Simulation summary

GGA-PBEsol predicts that Nb3Mn3C [Fd-3m] has a unit-cell volume of 1448 Å³ and a number of atoms in the cell of 112.
r²SCAN gives Ge2TeSe [P2_1/m] a unit cell volume of 209.8 Å³, a number of formula units Z of 2 and a volume per atom of 26.22 Å³.
SevenNet-l3i5 (machine-learned potential) gives hexagonal sodium phosphide a unit-cell volume (8 atoms) of 187.8 Å³.
r2SCAN+rVV10 predicts that Ca2ThI6 [P2_1/m] has a unit cell volume of 704.2 Å³ and a number of atoms in the cell of 18.
r²SCAN gives CaGa2O4 [P21/c] a cell volume V (Z = 8) of 740.3 Å³.
GGA-PBE predicts that In3Ga2AsSb4 [R3m] has a unit cell volume (hexagonal axes) of 975.7 Å³ and a number of atoms in the cell of 30.
MACE-MPA-0 (machine-learned potential) predicts that BaCaRu2O6 [I-42m] has a conventional cell volume of 253.4 Å³, a number of formula units Z of 2 and a volume per atom of 12.67 Å³.
r²SCAN predicts that ScAg4 [I4/m] has a unit cell volume of 177.4 Å³, a number of atoms in the cell of 10 and a volume per atom of 17.74 Å³.
r2SCAN+rVV10 predicts that ZrBrCl [Pnma] has a unit cell volume (Z = 4) of 289.0 Å³.
HSE06+D3 predicts that indium selenide bromide (InSeBr) [Pmmn] has a unit cell volume of 160.4 Å³, a number of formula units Z of 2 and a volume per atom of 26.73 Å³.
r²SCAN gives K2LiScSb2 [C222] a cell volume (Z = 6) of 1164 Å³ and a volume per atom of 32.33 Å³.
HSE06+D3 gives Y2CI2 [R-3m] a unit cell volume (hexagonal axes) of 382.8 Å³ and a number of formula units Z of 3.
HSE06 gives Li11InMo6O24 [P1] a cell volume V (Z = 1) of 581.7 Å³.
GGA-PBE gives rutile-type silica a cell volume V (6 atoms) of 48.33 Å³ and a volume per atom of 8.056 Å³.
r2SCAN+rVV10 predicts that Cs2PtIClBr2 [Pm] has a unit cell volume (7 atoms) of 281.5 Å³.
r²SCAN predicts that Cs2VO2(AsO4) [Pmc2_1] has a unit cell volume (Z = 2) of 388.4 Å³ and a volume per atom of 19.42 Å³.
r²SCAN predicts that NiGaSn2O6 [R3] has a unit cell volume (hexagonal axes) of 342.9 Å³ and a number of atoms in the cell of 30.
HSE06 gives SrMn2F6 [P-31m] a cell volume of 138.7 Å³ and a number of atoms in the cell of 9.
r2SCAN+rVV10 predicts that Nb2MoSb2AsTe4 [I-42m] has a volume of the unit cell of 904.8 Å³, a number of formula units Z of 4 and a volume per atom of 22.62 Å³.
GGA-PBEsol gives Cd2Zn4SeS5 [P1] a volume of the conventional unit cell of 256.8 Å³, a number of atoms in the cell of 12 and a volume per atom of 21.40 Å³.
HSE06 gives Mg2ZnHgTe4 [Aem2] a cell volume of 1051 Å³ and a number of formula units Z of 4.
optB88-vdW predicts that InBr2Cl [P1] has a conventional cell volume (8 atoms) of 241.9 Å³.
revPBE gives NbAu7 [Im-3m] a unit cell volume (Z = 2) of 293.9 Å³ and a volume per atom of 18.37 Å³.
r2SCAN+rVV10 predicts that Sr4Sb2N [I4/mmm] has a volume of the conventional unit cell (Z = 2) of 432.3 Å³.